crystal & method & remark & vibrational entropy at 300 K [k_B per atom] & zero-point energy [meV atom⁻¹] \\
\hline
amorphous Si88Ti12 oxide & r2SCAN+rVV10 & a learned potential made the glass; the cells have voids & 1.73 & 102 \\